First-principles data

When mercury(II) amidochloride (Pmma, no. 51) is calculated with r²SCAN+rVV10, the specific heat at constant volume at 298 K is 0.291 J/(g K).
When lithium tellurite (C2/c, no. 15) is calculated with r²SCAN+rVV10, the specific heat at constant volume at 298 K is 0.582 J/(g K).
We ran r²SCAN+rVV10 on Ba2MgZrS5 (Cmc21, no. 36) and found that its specific heat at constant volume at 298 K is 0.376 J/(g K).
We ran r²SCAN on CdAl4As4S (R3m, no. 160) and found that its specific heat at constant volume at 298 K is 0.401 J/(g K).
When Rb2ZnGeSe4 (I-42m) is calculated with r²SCAN+rVV10, the specific heat at constant volume at 298 K is 0.306 J/(g K).
When KNiAsO4 (R-3, no. 148) is calculated with r²SCAN+U, the specific heat at constant volume at 298 K is 0.562 J/(g K).
We ran r²SCAN on Ba4OF6 (P63mc, no. 186) and found that its specific heat at constant volume at 298 K is 0.376 J/(g K).
When NbBO4 (I41/amd) is calculated with r²SCAN, the specific heat at constant volume at 298 K is 0.530 J/(g K).
When Ag2CdGeTe2Se2 (C2, no. 5) is calculated with r²SCAN+rVV10, the specific heat at constant volume at 298 K is 0.237 J/(g K).
When scandium oxide bromide (Pmmn, no. 59) is calculated with r²SCAN+rVV10, the specific heat at constant volume at 298 K is 0.445 J/(g K).
When K4Na2TeO6 (P21/c, no. 14) is calculated with r²SCAN, the specific heat at constant volume at 298 K is 0.640 J/(g K).